Calculated properties

With LDA, we obtain for β-LiPb in Pm-3m a cell volume of 41.21 Å³ and a number of atoms in the cell of 2. With SevenNet-l3i5 (machine-learned potential), we obtain for cubic CeZr₃O₈ in #221 a cell volume of 142.9 Å³ and a number of atoms in the cell of 12. Calculations on TaV2NbSi4 in Pmmm with GGA-PBE yield a cell volume of 116.0 Å³ and a number of formula units Z of 1. Calculations on monoclinic AgCrTiS₄ in #10 with r2SCAN+rVV10 yield a cell volume of 131.1 Å³ and a number of formula units Z of 1. Calculations on Mg4SSe2Te in I-42m with GGA-PBEsol yield a cell volume of 428.4 Å³ and a number of formula units Z of 2. Calculations on tetragonal V₂Ga₃ in #83 with r²SCAN yield a cell volume of 143.2 Å³ and a number of atoms in the cell of 10. Calculations on tetragonal ordered Mg₂Si₀.₅Sn₀.₅ in #123 with r2SCAN+SOC yield a cell volume of 140.5 Å³, a number of atoms in the cell of 6 and a volume per atom of 23.42 Å³. Calculations on tetragonal Sc₃TaH₈ in #139 with r²SCAN yield a cell volume (24 atoms) of 204.0 Å³ and a volume per atom of 8.500 Å³. Calculations on monoclinic Ti₂NbTaAl₈ in #8 with PET-OMAD-S (machine-learned potential) yield a cell volume of 376.7 Å³, a number of atoms in the cell of 24 and a volume per atom of 15.70 Å³. With PET-MAD-S 1.6 (machine-learned potential), we obtain for monoclinic InGaTlSb₃ in #9 a cell volume of 807.3 Å³ and a number of atoms in the cell of 24. With r²SCAN, we obtain for tetragonal BaMoO₄ a cell volume of 402.3 Å³ and a number of formula units Z of 4. With r²SCAN, we obtain for cubic BaSrHfZrO₆ in #216 a cell volume of 574.8 Å³ and a number of atoms in the cell of 40. Calculations on hexagonal NaBeAs in #187 with PET-OMat-S+D3(BJ) (machine-learned potential) yield a cell volume (Z = 1) of 54.55 Å³. With r2SCAN+rVV10, we obtain for InSnCrCl6 in P3 a cell volume of 221.9 Å³ and a number of formula units Z of 1. Calculations on rhombohedral Mn₅Co₈Ge₃ in #166 with r²SCAN yield a cell volume (hexagonal axes, Z = 3) of 551.5 Å³ and a volume per atom of 11.49 Å³. Calculations on tetragonal Ca₂NiAu₃Ga₄ in #115 with MACE-MPA-0 (machine-learned potential) yield a cell volume (Z = 1) of 200.7 Å³. Calculations on Al2B2N2SbAs in Cm with HSE yield a cell volume of 212.8 Å³ and a number of formula units Z of 2. With GGA-PBE, we obtain for tetragonal Sc₄RuCu in #97 a cell volume of 239.8 Å³, a number of formula units Z of 2 and a volume per atom of 19.98 Å³. With PBE0, we obtain for orthorhombic BaLa₂In₂S₇ in #55 a cell volume of 592.8 Å³ and a number of formula units Z of 2. With PET-OMat-S (machine-learned potential), we obtain for CsCl-type InTe a cell volume (2 atoms) of 57.84 Å³ and a volume per atom of 28.92 Å³. With r²SCAN, we obtain for tetragonal Pt₅GaSn in #123 a cell volume (7 atoms) of 114.7 Å³. Calculations on orthorhombic Ca₁₀Ge₁₆B₆O₅₁ in #32 with vdW-DF-cx yield a cell volume (Z = 2) of 1886 Å³ and a volume per atom of 11.36 Å³. With LDA, we obtain for zinc-blende AlP in #216 a cell volume (8 atoms) of 161.3 Å³ and a volume per atom of 20.16 Å³. Calculations on alpha-CsCl in #221 with optB88-vdW yield a cell volume (2 atoms) of 70.91 Å³ and a volume per atom of 35.45 Å³. With HSE06+D3, we obtain for tetragonal AgBe₂GaTe₄ in #121 a cell volume of 400.2 Å³ and a number of formula units Z of 2. With r²SCAN, we obtain for tetragonal MgCdTeSe in #123 a cell volume of 98.72 Å³ and a number of formula units Z of 1. With r²SCAN, we obtain for La2RuSe in P4/mmm a cell volume of 107.7 Å³ and a number of atoms in the cell of 4. With MACE-MPA-0 (machine-learned potential), we obtain for tetragonal Co₂IrAl₃ in #123 a cell volume of 73.97 Å³, a number of formula units Z of 1 and a volume per atom of 12.33 Å³. Calculations on rhombohedral Mg₂Zn₃S₃Te₂ in #160 with HSE yield a cell volume (hexagonal axes) of 739.5 Å³ and a number of atoms in the cell of 30. With r2SCAN+rVV10, we obtain for spinel CuTi₂S₄ a cell volume of 983.9 Å³ and a number of formula units Z of 8. With LDA, we obtain for orthorhombic CsPS₃ in #71 a cell volume (Z = 4) of 539.4 Å³. With r²SCAN, we obtain for monoclinic Sc₄Pd₅Pt in #12 a cell volume (Z = 2) of 339.6 Å³ and a volume per atom of 16.98 Å³.